First-principles data

We ran GAM on SrPd2Pt2Ag in Imm2 and found that its volume of the conventional unit cell is 238.6 Å³ and its number of formula units Z is 2.
We ran r2SCAN+D3(BJ) on rhombohedral carbon diselenide in R-3c, #167 and found that its cell volume (hexagonal axes) is 2120 Å³ and its number of formula units Z is 24.
When monoclinic BiGaS3 in P21/m, #11 is calculated with PET-OMAD-S (machine-learned potential), the unit cell volume is 252.0 Å³ and the number of formula units Z is 2.
We ran PET-OMat-S (machine-learned potential) on trigonal Hf2Ta3N4 in P-3m1, #164 and found that its conventional cell volume is 108.9 Å³ and its number of formula units Z is 1.
We ran PET-OMAD-S (machine-learned potential) on tetragonal Sr2PtAuIn12 in I4/mmm, #139 and found that its volume of the unit cell (32 atoms) is 827.4 Å³.
When double perovskite Ba2ZnMoO6 is calculated with revPBE, the cell volume V is 558.6 Å³, the number of atoms in the cell is 40 and the volume per atom is 13.97 Å³.
When Mo4ZnInC2 in P-6m2 is calculated with PET-MAD-S 1.6 (machine-learned potential), the cell volume V is 112.5 Å³, the number of atoms in the cell is 8 and the volume per atom is 14.06 Å³.
We ran MACE-MPA-0 (machine-learned potential) on TiMnPd6 in P4/mmm and found that its cell volume V (Z = 1) is 122.7 Å³.
We ran GGA-PBE on Ba2HfZrO6 in P4/mmm and found that its volume of the conventional unit cell is 150.5 Å³ and its number of formula units Z is 1.
We ran LDA on rhombohedral BiAlSe3 in R3m, #160 and found that its unit cell volume (hexagonal axes, Z = 3) is 355.2 Å³ and its volume per atom is 23.68 Å³.
When CuMnIn2Se4 in I-42m is calculated with r2SCAN+rVV10, the cell volume (Z = 2) is 418.1 Å³ and the volume per atom is 26.13 Å³.
When Cu2FeSnS4 in I-42m is calculated with LDA, the unit cell volume (Z = 2) is 299.0 Å³ and the volume per atom is 18.69 Å³.
When C3H9N3O3 in P-1 is calculated with r2SCAN+rVV10, the volume of the unit cell (Z = 2) is 325.1 Å³.
When tetragonal Sr2ZrSnO6 in I4/m, #87 is calculated with GGA-PBE, the volume of the unit cell is 278.7 Å³ and the number of formula units Z is 2.
When tetragonal barium peroxide in I4/mmm, #139 is calculated with PET-OMat-S (machine-learned potential), the volume of the unit cell (Z = 2) is 103.7 Å³.
We ran r2SCAN+rVV10 on rhombohedral CoNi2Zn2P2S2 in R3m, #160 and found that its unit cell volume (hexagonal axes, 27 atoms) is 426.9 Å³.